Task: estimate the r2SCAN result for CsNaPbTe<sub>2</sub> (space group I-4m2, tetragonal).
Answer: M<sub>tot</sub> 0.00 μB per formula unit

Q: What does r2SCAN+rVV10 give for YPd2Sb (space group Fm-3m)?
A: The total magnetic moment is 0.00 μB per formula unit.

Q: What does r2SCAN give for Mn3Fe13 (space group Amm2)?
A: The magnetic moment is 36.69 μB per formula unit.

Task: estimate the PBE result for HfVAl (space group Cmcm, orthorhombic).
Answer: magnetic moment 0.00 μB per formula unit

Q: What does r2SCAN give for Ho5In3 (space group I4/mcm) (remark: 4f moments left out)?
A: The total magnetic moment is 0.00 μB per formula unit.

Task: estimate the rev-vdW-DF2 result for Bi2MgI2 (space group R-3m).
Answer: total spin moment 0.00 μB per formula unit

Task: estimate the PBE+U result for MnTc<sub>2</sub>VO<sub>8</sub> (space group Cmcm, orthorhombic) (remark: another spin order may be lower).
Answer: magnetic moment 5.77 μB per formula unit

Task: estimate the r2SCAN result for FeCo<sub>3</sub>Sn<sub>4</sub> (space group Im-3m, cubic) (remark: another spin order may be lower).
Answer: magnetic moment 3.64 μB per formula unit